First-principles data

crystal; space group; theory; result
VZr5; C2/m; MACE-MPA-0 (machine-learned potential); "unit cell volume (Z = 2) 261.0 Å³; volume per atom 21.75 Å³"
BiInNa2; Fm-3m; r2SCAN+rVV10; unit cell volume (Z = 4) 429.9 Å³
Ba2CeO6Tc; Fm-3m; r2SCAN+U; "unit cell volume 608.8 Å³; number of atoms in the cell 40"
Cr3GaNa4O8; R-3m; r2SCAN+U; "unit cell volume (hexagonal axes) 489.1 Å³; number of formula units Z 3"
PtYZn; Pnma; r2SCAN+rVV10; unit cell volume (Z = 4) 229.6 Å³
Ag2AlLi; Fm-3m; PET-OMat-S (machine-learned potential); unit cell volume (Z = 4) 254.5 Å³
TlPdO2; Imma; PBEsol; "unit cell volume 226.7 Å³; number of atoms in the cell 16"
AuCs2NbS4; P2_1/m; r2SCAN+rVV10; unit cell volume (Z = 2) 504.3 Å³
PdSn4; Ccce; PET-OMAD-S (machine-learned potential); "unit cell volume 469.5 Å³; number of atoms in the cell 20; volume per atom 23.47 Å³"
TaNi6Te2; I4mm; r2SCAN; "unit cell volume (18 atoms) 266.2 Å³; volume per atom 14.79 Å³"
phosphorus triiodide (PI3); P-1; r2SCAN+D3(BJ); "unit cell volume (8 atoms) 350.6 Å³; volume per atom 43.82 Å³"
iron triantimonide (FeSb3); Im-3; PBEsol; unit cell volume (Z = 8) 740.0 Å³